crystal  symmetry  system  method  remark  result
HfTiCoRh  F$\bar{4}$3m, #216  -  r2SCAN with spin–orbit coupling  -  m$_{L}$(Hf) with spins along the a direction 0.003 μ_B; m$_{L}$(Ti) with spins along the a direction 0.019 μ_B; m$_{L}$(Co) with spins along the a direction 0.053 μ_B; m$_{L}$(Rh) with spins along the a direction 0.018 μ_B
RaReO4  I41/a  -  DFT-r2SCAN  -  energy above the hull (EAH) 0.0 meV/atom; cohesion energy 5.70 eV per atom; volumetric mass density 7.28 g cm⁻³; energy of formation including the spin-orbit interaction -2.289 eV per atom
La$_{7}$Ga$_{3}$  P6$_{3}$mc, #186  -  DFT-r2SCAN  -  mean atoms-in-molecules (AIM) charge on La 0.79 e; mean atoms-in-molecules (AIM) charge on Ga -1.84 e
Rh$_{5}$TlAl$_{4}$  P4/mmm, #123  under +3.6% shear between [100] and [001]  HSE03  -  calculated energy band gap 0.0 eV
Rb$_{5}$KF$_{6}$  C2/m, #12  -  DFT-r2SCAN  -  heat of formation -2.9 eV per atom
Li₂ZnGeS₄  No. 7  conduction electrons  HSE06 with spin–orbit coupling  -  thermopower S with 1e+18 carriers/cm³ at 600 K -704 μV K⁻¹; thermopower S with 1e+19 carriers/cm³ at 600 K -506 μV K⁻¹; thermopower S with 1e+20 carriers/cm³ at 600 K -308 μV K⁻¹; thermopower S with 1e+21 carriers/cm³ at 600 K -118 μV K⁻¹
Rb$_{2}$FeO$_{4}$  Pnma, #62  -  r2SCAN+U  -  calculated smallest valence-to-conduction band separation at the same k-point 2.19 eV
C$_{17}$H$_{14}$Cl$_{2}$O$_{3}$  P$\bar{1}$, #2  -  r2SCAN+rVV10  -  Cl 3p orbital occupancy per atom 5.1; Cl 3p-band center vs. VBM (occupied states) -3.95 eV
Sr$_{2}$NiIr$_{3}$Ga$_{4}$  P$\bar{4}$m2, #115  -  DFT-r2SCAN  metallic, and in good metals electrons carry most of the heat  B/G 3.18; v$_{l}$ 4.11 km s⁻¹; v$_{t}$ 1.93 km s⁻¹; average sound velocity 2.18 km s⁻¹; Debye characteristic temperature 244 K; κ$_{min}$ 0.63 W/(m·K)
Sc$_{8}$CoAl$_{2}$  Immm, #71  -  DFT-r2SCAN  -  C11 135 GPa; C12 34.6 GPa; C13 39.1 GPa; C22 134 GPa; C23 32.9 GPa; C33 127 GPa
La$_{5}$Ag$_{2}$  C2/c, #15  NSP calculation  DFT-r2SCAN  -  calculated energy band gap 0.0 eV
RbLi2SnF8  P-1  -  DFT-r2SCAN  -  total spin moment M$_{spin}$ with spin–orbit coupling (SOC) 1.00 μB per formula unit
Gd3Si2O6Cl5  C2/m  -  r2SCAN and HSE06  has imaginary modes  electronic part of the relative permittivity (ε$_{el}$) 2.97; refractive index 1.72; birefringence 0.050; R (below E$_{g}$) 0.070; optical polarizability 30.3 Å³ per formula unit; highest longitudinal-optic (LO) polar mode frequency 1139 cm-1
TiNbPt$_{2}$  Cmmm, #65  -  DFT-r2SCAN  -  Ti-site V$_{zz}$ -1.54 ×10²¹ V/m²; η$_{Q}$(Ti) 0.27; Ti quadrupolar coupling constant C$_{Q}$ (absolute value) 9.19 MHz; highest NQR transition frequency for Ti 1.95 MHz; Nb-site V$_{zz}$ 2.13 ×10²¹ V/m²
LaSn  Cmcm, #63  -  DFT-r2SCAN  -  EPC constant λ 0.37; share of the total EPC constant due to the three lowest-frequency phonon branches 40 %; SC transition temperature (Tc) 0.00 K; anisotropic superconducting transition temperature 0.12 K; Sommerfeld constant γ including the electron-phonon factor (1 + λ) 4.6 mJ/(K² mol of formula units); total density of states at E$_{F}$ (spin up + spin down) 0.72 per eV per atom
ordered BaTe$_{0.5}$Se$_{0.5}$  Pmmn, #59  -  r2SCAN with spin–orbit coupling  -  Seebeck coefficient α at 900 K without doping -468 μV K⁻¹